Simulation summary

Task: estimate the r2SCAN meta-GGA result for ZrFeNi [Imma, no. 74].
Answer: electric field gradient Vzz at Ni 2.56 ×10²¹ V/m², asymmetry parameter η of the Ni EFG tensor 0.18, Ni NQCC (absolute value) 10.0 MHz and highest ν_NQR(Ni) 5.04 MHz

Q: What does r2SCAN meta-GGA give for CsAc(SO4)2 [P2_1/m, no. 11]?
A: The electric field gradient Vzz at Cs is -4.18 ×10²¹ V/m², the asymmetry parameter η of the Cs EFG tensor is 0.13, the Cs NQCC (absolute value) is 0.347 MHz, the highest ν_NQR(Cs) is 0.074 MHz, the electric field gradient Vzz at Ac is -22.8 ×10²¹ V/m² and the asymmetry parameter η of the Ac EFG tensor is 0.75.

Task: estimate the r2SCAN meta-GGA result for Nd3TaO7 [C222_1, no. 20].
Answer: electric field gradient Vzz at Ta 25.9 ×10²¹ V/m², asymmetry parameter η of the Ta EFG tensor 0.19, Ta NQCC (absolute value) 1987 MHz and highest ν_NQR(Ta) 424 MHz

Q: What does r²SCAN+rVV10 give for BaBi2Sb [C2/m]?
A: The electric field gradient Vzz at Ba is -7.20 ×10²¹ V/m², the asymmetry parameter η of the Ba EFG tensor is 0.64, the Ba NQCC (absolute value) is 41.1 MHz, the highest ν_NQR(Ba) is 21.9 MHz, the electric field gradient Vzz at Bi is -53.6 ×10²¹ V/m² and the asymmetry parameter η of the Bi EFG tensor is 0.36.

Task: estimate the r²SCAN+rVV10 result for K2CuNbSe4 [Fddd].
Answer: electric field gradient Vzz at K 0.52 ×10²¹ V/m², asymmetry parameter η of the K EFG tensor 0.62, K NQCC (absolute value) 0.760 MHz, highest ν_NQR(K) 0.404 MHz, electric field gradient Vzz at Cu -1.37 ×10²¹ V/m² and asymmetry parameter η of the Cu EFG tensor 0.51

Task: estimate the r²SCAN+rVV10 result for Tl4AtBr3 [Cmmm, no. 65].
Answer: electric field gradient Vzz at At 3.38 ×10²¹ V/m² and asymmetry parameter η of the At EFG tensor 0.92

Task: estimate the r2SCAN meta-GGA result for CeIrSb [Pnma, no. 62].
Answer: electric field gradient Vzz at Sb 6.60 ×10²¹ V/m², Sb NQCC (absolute value) 86.7 MHz and highest ν_NQR(Sb) 25.9 MHz

Task: estimate the r2SCAN meta-GGA result for ZnInON [Pmc2_1, no. 26].
Answer: electric field gradient Vzz at N -1.39 ×10²¹ V/m², asymmetry parameter η of the N EFG tensor 0.37, N NQCC (absolute value) 0.689 MHz and highest ν_NQR(N) 0.581 MHz

Q: What does r²SCAN+U give for SnGeVO6 [P42nm]?
A: The electric field gradient Vzz at Sn is 5.91 ×10²¹ V/m², the asymmetry parameter η of the Sn EFG tensor is 0.04, the electric field gradient Vzz at Ge is 2.56 ×10²¹ V/m², the asymmetry parameter η of the Ge EFG tensor is 0.17, the Ge NQCC (absolute value) is 12.1 MHz and the highest ν_NQR(Ge) is 2.02 MHz.

Task: estimate the r2SCAN meta-GGA result for BaAl4As2O12 [I4/m].
Answer: electric field gradient Vzz at Ba 16.1 ×10²¹ V/m², asymmetry parameter η of the Ba EFG tensor 0.00, Ba NQCC (absolute value) 91.9 MHz, highest ν_NQR(Ba) 45.9 MHz, electric field gradient Vzz at Al 0.53 ×10²¹ V/m² and asymmetry parameter η of the Al EFG tensor 0.90

Task: estimate the r²SCAN+rVV10 result for Rb3KBr4 [Pm-3m, no. 221].
Answer: electric field gradient Vzz at K 0.00 ×10²¹ V/m²

Q: What does r²SCAN+rVV10 give for Tl2HgSiSe4 [I-42m, no. 121]?
A: The electric field gradient Vzz at Tl is -9.80 ×10²¹ V/m², the electric field gradient Vzz at Si is -0.22 ×10²¹ V/m², the asymmetry parameter η of the Si EFG tensor is 0.00, the electric field gradient Vzz at Se is 20.5 ×10²¹ V/m² and the asymmetry parameter η of the Se EFG tensor is 0.93.